{"formula": "BaGeSi", "sg": "P213", "xc": "r²SCAN", "number of 3p electrons per silicon atom in filled states": 3.2, "occupied Si 3p band centre relative to the VBM [eV]": -3.13}
{"formula": "GeSb2Se4", "sg": "#160", "xc": "r²SCAN+rVV10", "number of 4s electrons per germanium atom in filled states": 1.8, "occupied Ge 4s band centre relative to the VBM [eV]": -7.15, "number of 4p electrons per germanium atom in filled states": 2.0, "number of 5s electrons per antimony atom in filled states": 1.9, "occupied Sb 5s band centre relative to the VBM [eV]": -9.05, "number of 5p electrons per antimony atom in filled states": 2.5}
{"formula": "Tl12K2O7", "sg": "#147", "xc": "r²SCAN+rVV10", "number of 3p electrons per potassium atom in filled states": 5.9, "occupied K 3p band centre relative to the VBM [eV]": -13.71, "number of 6s electrons per thallium atom in filled states": 1.6, "occupied Tl 6s band centre relative to the VBM [eV]": -4.33, "number of 6p electrons per thallium atom in filled states": 1.0, "occupied Tl 6p band centre relative to the VBM [eV]": -2.96}
{"formula": "IrNiGe2", "sg": "#31", "xc": "r²SCAN", "number of 3d electrons per nickel atom in filled states": 8.9, "centroid of the occupied Ni 3d PDOS (E_F = 0) [eV]": -2.22, "number of 5d electrons per iridium atom in filled states": 8.1, "centroid of the occupied Ir 5d PDOS (E_F = 0) [eV]": -3.43, "number of 4s electrons per germanium atom in filled states": 1.5, "centroid of the occupied Ge 4s PDOS (E_F = 0) [eV]": -9.29}
{"formula": "SnRb2P2", "sg": "#72", "xc": "r²SCAN+rVV10", "number of 4p electrons per rubidium atom in filled states": 6.0, "occupied Rb 4p band centre relative to the VBM [eV]": -11.67, "number of 5s electrons per tin atom in filled states": 1.2, "occupied Sn 5s band centre relative to the VBM [eV]": -7.75, "number of 5p electrons per tin atom in filled states": 2.3, "number of 3p electrons per phosphorus atom in filled states": 4.2}
{"formula": "CoVAsO6", "sg": "P-31c", "xc": "r²SCAN+U", "number of 3d electrons per cobalt atom in filled states": 7.1, "occupied Co 3d band centre relative to the VBM [eV]": -2.25, "number of 3d electrons per vanadium atom in filled states": 2.8, "occupied V 3d band centre relative to the VBM [eV]": -3.74, "number of 4s electrons per arsenic atom in filled states": 0.6, "occupied As 4s band centre relative to the VBM [eV]": -9.43}
{"formula": "In2ZnLa3", "sg": "#164", "xc": "r²SCAN", "number of 5s electrons per indium atom in filled states": 1.2, "centroid of the occupied In 5s PDOS (E_F = 0) [eV]": -5.29, "number of 5p electrons per indium atom in filled states": 2.1, "centroid of the occupied In 5p PDOS (E_F = 0) [eV]": -1.32}
{"formula": "Sc2ZrAlO", "sg": "P4/mmm", "xc": "r²SCAN", "number of 3d electrons per scandium atom in filled states": 1.8, "centroid of the occupied Sc 3d PDOS (E_F = 0) [eV]": -2.16, "number of 4d electrons per zirconium atom in filled states": 3.2, "centroid of the occupied Zr 4d PDOS (E_F = 0) [eV]": -1.89, "number of 3p electrons per aluminum atom in filled states": 2.6, "centroid of the occupied Al 3p PDOS (E_F = 0) [eV]": -2.34}
{"formula": "InZn3Sc2", "sg": "#69", "xc": "r²SCAN", "number of 3d electrons per scandium atom in filled states": 2.1, "centroid of the occupied Sc 3d PDOS (E_F = 0) [eV]": -1.59, "number of 3d electrons per zinc atom in filled states": 9.9, "centroid of the occupied Zn 3d PDOS (E_F = 0) [eV]": -7.39, "number of 5s electrons per indium atom in filled states": 1.4, "centroid of the occupied In 5s PDOS (E_F = 0) [eV]": -6.22}
{"formula": "VAu3Te4", "sg": "#215", "xc": "r²SCAN+rVV10", "number of 5d electrons per gold atom in filled states": 9.6, "occupied Au 5d band centre relative to the VBM [eV]": -4.76, "number of 3d electrons per vanadium atom in filled states": 3.9, "occupied V 3d band centre relative to the VBM [eV]": -1.85, "number of 5s electrons per tellurium atom in filled states": 1.9, "occupied Te 5s band centre relative to the VBM [eV]": -11.81}
{"formula": "V2Pt9In", "sg": "P4/mmm", "xc": "r²SCAN", "number of 3d electrons per vanadium atom in filled states": 3.7, "centroid of the occupied V 3d PDOS (E_F = 0) [eV]": -2.40, "number of 5d electrons per platinum atom in filled states": 8.9, "centroid of the occupied Pt 5d PDOS (E_F = 0) [eV]": -3.71, "number of 5s electrons per indium atom in filled states": 1.2, "centroid of the occupied In 5s PDOS (E_F = 0) [eV]": -6.56}
{"formula": "SnLa6Te5", "sg": "#12", "xc": "r²SCAN+rVV10", "number of 5d electrons per lanthanum atom in filled states": 2.1, "number of 4f electrons per lanthanum atom in filled states": 0.2, "centroid of the occupied La 4f PDOS (E_F = 0) [eV]": -1.97, "number of 5s electrons per tin atom in filled states": 1.3, "centroid of the occupied Sn 5s PDOS (E_F = 0) [eV]": -7.12, "number of 5p electrons per tin atom in filled states": 3.0}
{"formula": "LaSc2In3", "sg": "P4/mmm", "xc": "r²SCAN", "number of 5d electrons per lanthanum atom in filled states": 2.3, "centroid of the occupied La 5d PDOS (E_F = 0) [eV]": -1.77, "number of 4f electrons per lanthanum atom in filled states": 0.2, "centroid of the occupied La 4f PDOS (E_F = 0) [eV]": -0.99, "number of 3d electrons per scandium atom in filled states": 1.8, "centroid of the occupied Sc 3d PDOS (E_F = 0) [eV]": -1.66}
{"formula": "AuPt8La3", "sg": "#160", "xc": "r²SCAN", "number of 5d electrons per gold atom in filled states": 9.7, "centroid of the occupied Au 5d PDOS (E_F = 0) [eV]": -3.94}
{"formula": "SnGa2Pt9", "sg": "#123", "xc": "r²SCAN", "number of 5s electrons per tin atom in filled states": 1.5, "centroid of the occupied Sn 5s PDOS (E_F = 0) [eV]": -7.88, "number of 5p electrons per tin atom in filled states": 2.5, "centroid of the occupied Sn 5p PDOS (E_F = 0) [eV]": -5.28}
{"formula": "U2LiCs3Te6", "sg": "#12", "xc": "r²SCAN+rVV10", "number of 5p electrons per cesium atom in filled states": 6.0, "centroid of the occupied Cs 5p PDOS (E_F = 0) [eV]": -9.26, "number of 6d electrons per uranium atom in filled states": 2.4, "number of 5f electrons per uranium atom in filled states": 2.9, "centroid of the occupied U 5f PDOS (E_F = 0) [eV]": -0.83, "number of 5s electrons per tellurium atom in filled states": 1.7}
{"formula": "C32H28CuN4O8", "sg": "P-1", "xc": "r²SCAN+rVV10", "number of 2p electrons per carbon atom in filled states": 2.6, "occupied C 2p band centre relative to the VBM [eV]": -5.43, "number of 2p electrons per oxygen atom in filled states": 4.4, "occupied O 2p band centre relative to the VBM [eV]": -4.66}
{"formula": "Pt6Ni5Mo", "sg": "#65", "xc": "r²SCAN", "number of 4d electrons per molybdenum atom in filled states": 5.1, "centroid of the occupied Mo 4d PDOS (E_F = 0) [eV]": -3.83, "number of 3d electrons per nickel atom in filled states": 8.8, "centroid of the occupied Ni 3d PDOS (E_F = 0) [eV]": -1.94, "number of 5d electrons per platinum atom in filled states": 8.9, "centroid of the occupied Pt 5d PDOS (E_F = 0) [eV]": -4.01}
{"formula": "BiZnNi", "sg": "#11", "xc": "r²SCAN", "number of 6p electrons per bismuth atom in filled states": 3.5, "centroid of the occupied Bi 6p PDOS (E_F = 0) [eV]": -3.45}
{"formula": "Mn5Si3", "sg": "#140", "xc": "r²SCAN", "number of 3d electrons per manganese atom in filled states": 5.8, "centroid of the occupied Mn 3d PDOS (E_F = 0) [eV]": -2.59, "number of 3p electrons per silicon atom in filled states": 3.2, "centroid of the occupied Si 3p PDOS (E_F = 0) [eV]": -4.08}
{"formula": "Zr3NiIr2Zn2In", "sg": "Amm2", "xc": "r²SCAN", "number of 4d electrons per zirconium atom in filled states": 3.2, "centroid of the occupied Zr 4d PDOS (E_F = 0) [eV]": -2.55, "number of 3d electrons per nickel atom in filled states": 9.0, "centroid of the occupied Ni 3d PDOS (E_F = 0) [eV]": -1.74, "number of 5d electrons per iridium atom in filled states": 8.0, "centroid of the occupied Ir 5d PDOS (E_F = 0) [eV]": -3.09}
{"formula": "GdRbCs2F6", "sg": "#14", "xc": "r²SCAN", "number of 5p electrons per cesium atom in filled states": 5.9, "occupied Cs 5p band centre relative to the VBM [eV]": -5.32, "number of 4p electrons per rubidium atom in filled states": 6.0, "occupied Rb 4p band centre relative to the VBM [eV]": -7.31, "number of 5d electrons per gadolinium atom in filled states": 1.0, "occupied Gd 5d band centre relative to the VBM [eV]": -1.91}
{"formula": "Sn2CuSc", "sg": "#63", "xc": "r²SCAN", "number of 5p electrons per tin atom in filled states": 3.0, "centroid of the occupied Sn 5p PDOS (E_F = 0) [eV]": -3.48}
{"formula": "C6ON4", "sg": "#14", "xc": "r²SCAN+rVV10", "number of 2p electrons per carbon atom in filled states": 2.3, "occupied C 2p band centre relative to the VBM [eV]": -3.65, "number of 2p electrons per oxygen atom in filled states": 4.2, "occupied O 2p band centre relative to the VBM [eV]": -3.18, "number of 2p electrons per nitrogen atom in filled states": 3.4, "occupied N 2p band centre relative to the VBM [eV]": -1.50}
{"formula": "Sr3Mn2MoO9", "sg": "P-3m1", "xc": "r²SCAN+U", "number of 3d electrons per manganese atom in filled states": 4.9, "centroid of the occupied Mn 3d PDOS (E_F = 0) [eV]": -4.11, "number of 4d electrons per molybdenum atom in filled states": 3.3, "centroid of the occupied Mo 4d PDOS (E_F = 0) [eV]": -6.40, "number of 2p electrons per oxygen atom in filled states": 5.1, "centroid of the occupied O 2p PDOS (E_F = 0) [eV]": -4.05}
{"formula": "YLa3N4", "sg": "#13", "xc": "r²SCAN", "number of 2p electrons per nitrogen atom in filled states": 4.0, "occupied N 2p band centre relative to the VBM [eV]": -1.38}
{"formula": "Al4IrEuSi2", "sg": "#123", "xc": "r²SCAN", "number of 3p electrons per aluminum atom in filled states": 2.0, "centroid of the occupied Al 3p PDOS (E_F = 0) [eV]": -4.27, "number of 3p electrons per silicon atom in filled states": 3.0, "centroid of the occupied Si 3p PDOS (E_F = 0) [eV]": -3.71}
{"formula": "Ti3VMo", "sg": "C2/m", "xc": "r²SCAN", "number of 3d electrons per titanium atom in filled states": 2.9, "centroid of the occupied Ti 3d PDOS (E_F = 0) [eV]": -1.36, "number of 3d electrons per vanadium atom in filled states": 3.9, "centroid of the occupied V 3d PDOS (E_F = 0) [eV]": -1.41, "number of 4d electrons per molybdenum atom in filled states": 5.6, "centroid of the occupied Mo 4d PDOS (E_F = 0) [eV]": -1.84}
{"formula": "C16H10CdN4O4S2", "sg": "#2", "xc": "r²SCAN+rVV10", "number of 2p electrons per nitrogen atom in filled states": 3.9, "occupied N 2p band centre relative to the VBM [eV]": -5.32, "number of 1s electrons per hydrogen atom in filled states": 0.6, "occupied H 1s band centre relative to the VBM [eV]": -6.91, "number of 3p electrons per sulfur atom in filled states": 3.9, "occupied S 3p band centre relative to the VBM [eV]": -3.74}
{"formula": "Ga8Rh2Co", "sg": "#12", "xc": "r²SCAN", "number of 4p electrons per gallium atom in filled states": 2.0, "centroid of the occupied Ga 4p PDOS (E_F = 0) [eV]": -4.35}
{"formula": "Cu2AuSn4", "sg": "R-3m", "xc": "r²SCAN", "number of 3d electrons per copper atom in filled states": 9.7, "centroid of the occupied Cu 3d PDOS (E_F = 0) [eV]": -3.64, "number of 5d electrons per gold atom in filled states": 9.6, "centroid of the occupied Au 5d PDOS (E_F = 0) [eV]": -5.27, "number of 5s electrons per tin atom in filled states": 1.6, "centroid of the occupied Sn 5s PDOS (E_F = 0) [eV]": -7.21}
{"formula": "MnHfS3O12", "sg": "#161", "xc": "r²SCAN+U", "number of 3d electrons per manganese atom in filled states": 5.1, "occupied Mn 3d band centre relative to the VBM [eV]": -1.45, "number of 5d electrons per hafnium atom in filled states": 1.7, "occupied Hf 5d band centre relative to the VBM [eV]": -5.74, "number of 3p electrons per sulfur atom in filled states": 1.2, "occupied S 3p band centre relative to the VBM [eV]": -7.26}